Computed values

At the HSE06 level, BCT-zinc oxide shows a conduction-band DOS effective mass from HSE06 of 0.27 m0, an n-type Fermi surface complexity factor Nv*K* from HSE06 of 1, a smallest principal electron effective mass (HSE06) of 0.26 m0, a maximum eigenvalue of the electron effective mass tensor at the HSE06 level of 0.28 m0, an assured n-type complexity factor calculated with the HSE06 hybrid functional of 1 and an assured DOS mass md* for electrons from HSE06 of 0.27 m0.